orthorhombic CrLaS₃ (space group Pnma)
functional: r2SCAN
ω_max: 376 1/cm
maximum ωLO(Γ): 374 1/cm
phonon band center: 213 1/cm
Debye temperature from the mean lattice vibrational frequency: 409 K
largest phonon DOS gap: 0 1/cm
zero-point energy: 39.7 meV/atom